Calculations on tetragonal Mo2NbHf [No. 123] with DFT-PBEsol yield a density of states within about 0.2 eV of the Fermi level of 1.083 states/eV per atom, a mean Fermi velocity of 4.823 10⁵ m/s, a Drude plasma energy (mean over directions) of 7.494 eV, a Drude plasma energy (in the basal plane) of 7.533 eV, a Drude plasma energy (along c) of 7.415 eV and a resistivity times mean free path, ρλ (mean over directions) of 5.756 10⁻¹⁶ Ω m².
Calculations on tetragonal Ru2RhTa [No. 119] with hybrid DFT (HSE06) yield a density of states within about 0.2 eV of the Fermi level of 0.662 states/eV per atom and a mean Fermi velocity of 5.528 10⁵ m/s.
Calculations on the (100) surface of ZrMo2B4 [Immm] (7.8 Å film) with DFT (r2SCAN) yield a density of states within about 0.2 eV of the Fermi level of 0.436 states/eV per atom.
With TM, we obtain for FeIr3 [Pm-3m] (remark: not the ground state; doubtful) a density of states within about 0.2 eV of the Fermi level of 1.107 states/eV per atom and a mean Fermi velocity of 5.167 10⁵ m/s.
Calculations on MgRh2In [Fm-3m] with TM yield a density of states within about 0.2 eV of the Fermi level of 0.332 states/eV per atom.
Calculations on tetragonal Cu4AgRh [No. 123] with r²SCAN+SOC yield a density of states within about 0.2 eV of the Fermi level of 0.627 states/eV per atom.
With DFT-PBEsol, we obtain for orthorhombic Ni4Fe [No. 71] a density of states within about 0.2 eV of the Fermi level of 1.176 states/eV per atom, a spin polarisation near the Fermi level of -71.79 %, a shear modulus (Hill average) of 106.3 GPa, a Young's modulus (Hill average) of 275.3 GPa, a largest spin moment on one atom of 2.667 μB and a Poisson's ratio (Hill average) of 0.295.
Calculations on monoclinic ReVSe3Te [No. 6] (ε_biax = -3% in the (001) plane, all other strains zero) with rev-vdW-DF2 yield a density of states within about 0.2 eV of the Fermi level of 0.404 states/eV per atom, an energy relative to the unstrained cell of 25.91 meV/atom and a mean in-plane stress, positive in tension of -6.798 GPa.
With r²SCAN+rVV10, we obtain for tetragonal W3NbTa [No. 107] a density of states within about 0.2 eV of the Fermi level of 0.481 states/eV per atom.
Calculations on Fe6GaTl [P4/mmm] (+1.5% biaxial strain in the (001) plane) with rMS-RPBEl yield a density of states within about 0.2 eV of the Fermi level of 0.452 states/eV per atom, a spin polarisation near the Fermi level of -50.72 % and a largest spin moment on one atom of 2.578 μB.
Calculations on antiperovskite Lu3AlC [Pm-3m] with WC yield a density of states within about 0.2 eV of the Fermi level of 0.206 states/eV per atom.
With r²SCAN+SOC, we obtain for tetragonal RhIr2V [No. 123] (under biaxial strain of +2% in the (110) plane) a density of states within about 0.2 eV of the Fermi level of 0.525 states/eV per atom, a mean Fermi velocity of 4.806 10⁵ m/s, an energy relative to the unstrained cell of 22.87 meV/atom and a mean in-plane stress, positive in tension of 12.86 GPa.